DFT results

Y$_{2}$CuPdO$_{6}$ [#14] by r²SCAN shifted to the HSE06 gap => calculated absorption onset relative to the band gap 0.28 eV, direct optical absorption onset E$_{onset}$ at 10 μm⁻¹ 2.31 eV, α$_{direct}$ at λ = 589 nm 0.00 per μm, ideal solar cell efficiency η (thickness L = 0.5 μm, direct absorption) 15.0 %
EuB$_{6}$ [#221] by r²SCAN+D3 => a 4.137 Å [measured: a = 4.186 Å (CaB6 type, 300 K)]
Sr2Mn2O5 [Pbam] by r2SCAN => Wulff shape elongation 1, flatness of the minimum-surface-energy crystal shape 1.07, area fraction of the dominant facet family in the Wulff shape 26 %, Wulff-averaged surface energy 1.23 J m-2, formation energy E$_{f}$ of 5 nm NPs -2.517 eV per atom, Wulff shape sphericity Ψ 0.95
Hf$_{3}$Mn$_{3}$C(110) slab [#227] by r2SCAN => surface energy γ 2.3 J m-2
ScP$_{3}$O$_{9}$ [#9] by r2SCAN (remark: signs depend on the cell's orientation) => r$_{42}$ 1.03 pm/V, r$_{23}$ 0.88 pm/V, r$_{11}$ 0.57 pm/V, r$_{13}$ -0.41 pm/V, r$_{33}$ -0.30 pm/V, r$_{21}$ 0.30 pm/V
Hf2Ni6B [Fm-3m] by PBEsol+DMFT => largest long-lived d-shell local moment in the paramagnetic state 0.050 μ_B, largest unscreened (instantaneous) d-shell local moment 1.027 μ_B, QP mass enhancement 1.171
Sc$_{2}$IrAg [#225] by r2SCAN => formation energy from the elements -0.7 eV per atom
InF$_{3}$ [#167], native In interstitial by r²SCAN with HSE06 band edges (remark: further charges may be stable) => zero-phonon line energy E$_{ZPL}$ for capture of a hole by the defect with charge +2 4.15 eV, reorganization energy for hole capture by the q = +2 defect 1.46 eV, average phonon energy for hole capture in charge state +2 46 meV, Huang–Rhys factor (lower bound) for hole capture in the +2 charge state 32.1, classical barrier for nonradiative hole capture in charge state +2 1.23 eV, emission peak energy for radiative hole capture in charge state +2 2.69 eV
CsMgInAs$_{2}$ [#12] by r²SCAN+rVV10 (remark: elastically unstable) => C46 -0.2 GPa
SbNiO$_{3}$ [#62] by PET-OMat-S (machine-learned potential) (remark: not the ground state) => mean atomic volume 11 Å3/atom
Pd2AgSi3Sb2P6 [I-42m], (110) surface by PBEsol => surface energy γ 0.9 J m-2
Sr$_{8}$Cu$_{3}$In$_{4}$N$_{5}$ [#71] by r2SCAN => average volume of strontium atoms by Bader partitioning 19.8 Å3, average volume of copper atoms by Bader partitioning 19.4 Å3, average volume of indium atoms by Bader partitioning 35.9 Å3, average volume of nitrogen atoms by Bader partitioning 17.6 Å3
β-Al$_{x}$In$_{1-x}$GaO$_{3}$ (x = 0.5)/β-(In$_{x}$Ga$_{1-x}$)$_{2}$O$_{3}$ (x = 0.25) heterojunction, (001) orientation, at the in-plane lattice constant of β-In$_{0.5}$Ga$_{1.5}$O$_{3}$ by a dielectric-dependent hybrid + spin-orbit coupling (remark: this method failed a lab check: barrier for holes) => band offset VBM(first layer) − VBM(second layer) 0.128 eV
dmitryivanovite (CaAl$_{2}$O$_{4}$), (001)-oriented surface, outermost layer O, subsurface 2 O by r2SCAN => filled surface-state level above E$_{v}$ 1.16 eV, lowest empty surface level below the bottom of the conduction band 0.57 eV, average surface stress (f$_{xx}$ + f$_{yy}$)/2 (positive in tension) -2.3 N/m
tetragonal PbO, +1% uniaxial strain along [110] by r²SCAN+rVV10 => calculated band-gap energy 1.5 eV [measured: unstrained PbO (litharge (α, tetragonal), P4/nmm): band gap 1.9 eV]
ZnNiOS [P63mc] by r2SCAN => occupation n_3p per S atom 5.1, barycentre of the filled part of the S 3p band referenced to the valence band edge E$_{v}$ -3.32 eV
ordered Mg$_{0.75}$Zn$_{0.25}$Te [#215], Te-on-Zn antisite defect by r²SCAN+rVV10 with HSE06 band edges => PL FWHM (300 K, hole capture, initial charge -1) 0.50 eV
C4H10CaN2O10 [C2/c] by r²SCAN+rVV10 => bulk modulus B$_{0}$ 29 GPa
NaSr$_{2}$PuO$_{6}$ [#14], at 300 K by r2SCAN => frequency at 50% cumulative lattice thermal conductivity 47 cm⁻¹, frequency at 90% cumulative lattice thermal conductivity 163 cm⁻¹
HfTiFeIr [#216] by r2SCAN => mean atomic volume 16 Å3/atom
Na$_{2}$Ti$_{3}$Cl$_{8}$ [#12] by r²SCAN+U shifted to the HSE06 gap => index of refraction at 589 nm for light polarized perpendicular to the ab-plane 1.73, refractive index along the a axis at 589 nm 1.79, refractive index at 589 nm for light polarized along b 1.81
Ca$_{2}$FeRhO$_{6}$ [#2] by r²SCAN+U => density of electronic states at ε$_{F}$ 0.32 per eV per atom
Na3AuIn3O8 [C2/m] by r²SCAN shifted to the HSE06 gap => calculated absorption onset relative to the band gap 0.39 eV, direct optical absorption onset E$_{onset}$ at 10 μm⁻¹ 2.16 eV, α$_{direct}$ at λ = 589 nm 0.00 per μm, ideal solar cell efficiency η (thickness L = 0.5 μm, direct absorption) 10.7 %
InAsS [#11] by r²SCAN+rVV10 => vibrational free energy at 50 K 28 meV per atom, vibrational free energy at 100 K 23 meV per atom, vibrational free energy at 298 K -32 meV per atom, vibrational free energy at 600 K -176 meV per atom, vibrational free energy at 1000 K -426 meV per atom